- strontium hafnium sulfide SrHfS3 [Pnma]: r²SCAN+rVV10 maximum eigenvalue of the hole effective-mass tensor 1.65 mₑ, splitting between the top two valence bands at the VBM 0.24 eV, smallest vertical gap to the next band up among states near the conduction band edge 0.13 eV, minimum VB1–VB2 splitting over states near the VBM 0.06 eV, magnitude of the exchange splitting of the conduction band edge 0.00 eV, depth of the highest opposite-spin valence state below the valence band maximum 0.00 eV